Simulation summary

Task: estimate the r²SCAN+rVV10 result for Nb2O5-Ta2O5 glass (50 mol% Ta2O5, balance Nb2O5) (remark: a learned potential made the glass).
Answer: optical relative permittivity ε_opt 4.47 and ε(0) 24.4

Task: estimate the r²SCAN+rVV10 result for non-crystalline Al$_{0.61}$Mg$_{0.23}$Ca$_{0.16}$O$_{x}$N$_{y}$ (N/(N+O) = 0.47) (remark: a learned potential made the glass).
Answer: optical relative permittivity ε_opt 3.59 and ε(0) 11.0

Q: What does r²SCAN+rVV10 give for amorphous B59H41 at 1.820 g/cm³ (remark: a learned potential made the glass; the glass is under strong stress)?
A: The optical relative permittivity ε_opt is 6.85 and the ε(0) is 8.43.

Task: estimate the r²SCAN+rVV10 result for ZnO-Ga2O3-WO3-In2O3 glass (molar ratio 47.1:21.6:22.2:9.2) (remark: a learned potential made the glass).
Answer: optical relative permittivity ε_opt 3.80 and ε(0) 13.3